Simulation summary

crystal, space group, functional, remark, result
Ge2TeSe, P63mc, r2SCAN+rVV10, -, volume of the conventional unit cell 208.0 Å³; number of formula units Z 2
Al, I4/mmm, PBE, -, volume of the conventional unit cell (2 atoms) 32.85 Å³; volume per atom 16.43 Å³
Li2AgVS4, P-42m, r2SCAN, -, volume of the conventional unit cell 208.5 Å³; number of atoms in the cell 8
Nb2MoWS6Se2, P1, rev-vdW-DF2, -, volume of the conventional unit cell 228.5 Å³; number of atoms in the cell 12
alpha-vanadium(V) oxide, Pmmn, PBE+D3(BJ), -, volume of the conventional unit cell 181.0 Å³; number of atoms in the cell 14
HfTiPt2Se6Te2, P1, rVV10, doubtful: it relaxed to a cell whose proportions differ from the given one's by over 8%, volume of the conventional unit cell (12 atoms) 300.7 Å³; volume per atom 25.06 Å³
Ca3PN, R-3c, r2SCAN, -, "volume of the conventional unit cell (hexagonal axes, 30 atoms) 623.7 Å³; volume per atom 20.79 Å³"
MoPd3, P63/mmc, LDA, -, volume of the conventional unit cell (8 atoms) 113.8 Å³; volume per atom 14.22 Å³
Nb11Cr, Cmmm, HSE12s, -, volume of the conventional unit cell (24 atoms) 415.8 Å³; volume per atom 17.32 Å³
Rb2CdCr2O8·2H2O, P-1, r2SCAN, -, volume of the conventional unit cell 525.5 Å³; number of formula units Z 2
ZrFeP, Pnma, r2SCAN, -, volume of the conventional unit cell (12 atoms) 174.5 Å³; volume per atom 14.54 Å³
KMnBr2Cl2, R-3, PBE, -, "volume of the conventional unit cell (hexagonal axes, Z = 9) 1665 Å³"
LiTa2Os5B2, P4/mbm, PBE, -, volume of the conventional unit cell 257.0 Å³; number of formula units Z 2; volume per atom 12.85 Å³
tetraphosphorus heptoxide (P4O7), Cc, r2SCAN+D4, -, volume of the conventional unit cell 638.4 Å³; number of formula units Z 4
W3Pt2Ni, P4/mmm, PET-OMat-S (machine-learned potential), -, volume of the conventional unit cell 89.11 Å³; number of atoms in the cell 6
TiNbO4, Cmmm, SevenNet-0 (machine-learned potential), -, volume of the conventional unit cell 137.8 Å³; number of formula units Z 2
rubidium scandium double tungstate (RbScW2O8), P-3m1, HSE06, -, volume of the conventional unit cell (12 atoms) 229.4 Å³
InAlSe2, C2/c, HSE06, -, volume of the conventional unit cell 447.4 Å³; number of atoms in the cell 16; volume per atom 27.96 Å³
B2AlInPAs3, Cm, M06-SX, -, volume of the conventional unit cell (16 atoms) 293.8 Å³
GdCu4In, F-43m, r2SCAN, -, volume of the conventional unit cell 374.2 Å³; number of formula units Z 4; volume per atom 15.59 Å³
AgInTeSe, C2, MACE-MPA-0 (machine-learned potential), -, volume of the conventional unit cell (Z = 4) 512.6 Å³
GaAlSb2, P-4m2, PBEsol, -, volume of the conventional unit cell (4 atoms) 115.9 Å³; volume per atom 28.96 Å³
Nb2Ta3Mo4, P-3m1, HISS, -, volume of the conventional unit cell 149.8 Å³; number of formula units Z 1
Mo3WSe8, P-6m2, r2SCAN+D3(BJ), -, volume of the conventional unit cell (12 atoms) 247.8 Å³; volume per atom 20.65 Å³